cubic LaTe(100) grown on cubic TaN(100), fit 2 / r2SCAN+rVV10 / work of separation (WoS) 1.18 J/m² / shortest interatomic distance across the interface 2.55 Å / contact potential -0.373 eV
orthorhombic SiSe<sub>2</sub>(100) grown on orthorhombic Ag<sub>2</sub>SO<sub>4</sub>(001) / r2SCAN+rVV10 / work of separation (WoS) 0.44 J/m² / shortest interatomic distance across the interface 2.61 Å / dipole-induced potential shift at the interface -0.77 eV
LiCoO2(0001) [R-3m] with a NaTlO2(10-14) [R-3m] overlayer / r2SCAN+rVV10 / work of separation (WoS) 1.18 J/m² / shortest interatomic distance across the interface 1.85 Å / dipole-induced potential shift at the interface 1.66 eV
P21/c ZnAs2(100) on F-43m ZnSe(100) / r2SCAN+rVV10 / work of separation (WoS) 0.55 J/m² / shortest interatomic distance across the interface 2.41 Å / dipole-induced potential shift at the interface -0.67 eV
orthorhombic BaPbO<sub>3</sub>(121) grown on rhombohedral KLuS<sub>2</sub>(10-14) / r2SCAN+rVV10 / work of separation (WoS) 1.21 J/m² / shortest interatomic distance across the interface 1.65 Å
cubic Ir(111) grown on hexagonal Pm(0001) / r2SCAN+rVV10 / work of separation (WoS) 4.48 J/m² / shortest interatomic distance across the interface 2.60 Å / contact potential 2.23 eV
I-43d Sc4C3(110) on Fm-3m Xe(110) / r2SCAN+rVV10 / work of separation (WoS) 0.207 J/m² / shortest interatomic distance across the interface 3.25 Å / dipole-induced potential shift at the interface 1.26 eV
orthorhombic Sr<sub>2</sub>Nb<sub>2</sub>O<sub>7</sub>(010) grown on cubic PtP<sub>2</sub>(100), fit 2 / r2SCAN+rVV10 / work of separation (WoS) 0.543 J/m² / shortest interatomic distance across the interface 1.66 Å / dipole-induced potential shift at the interface -1.16 eV
rock-salt PaAs(100) grown on cubic MgAg(100) / r2SCAN+rVV10 / work of separation (WoS) 1.58 J/m² / shortest interatomic distance across the interface 2.57 Å / contact potential -0.97 eV
cubic InP(111)B grown on InSe(0001) (P6<sub>3</sub>/mmc) / r2SCAN+rVV10 / work of separation (WoS) 0.351 J/m² / shortest interatomic distance across the interface 2.69 Å / dipole-induced potential shift at the interface 0.329 eV
TiO<sub>2</sub>(112) (I4<sub>1</sub>/amd) grown on γ-Bi<sub>2</sub>MoO<sub>6</sub>(100) / r2SCAN+rVV10 / work of separation (WoS) 1.19 J/m² / shortest interatomic distance across the interface 1.92 Å / dipole-induced potential shift at the interface 0.512 eV
monoclinic Te<sub>2</sub>O<sub>5</sub>(001) grown on orthorhombic GdAlO<sub>3</sub>(110) / r2SCAN+rVV10 / work of separation (WoS) 2.34 J/m² / shortest interatomic distance across the interface 1.79 Å / dipole-induced potential shift at the interface 0.45 eV
Ir(111) on PbWO4(101) (scheelite structure) / r2SCAN+rVV10 (remark: this method failed a lab check: a work of adhesion's change between two substrates) / interfacial cleavage energy 0.74 J/m² / work of adhesion (limited to the metal's work of cohesion) 0.74 J/m² / wetting angle 138 deg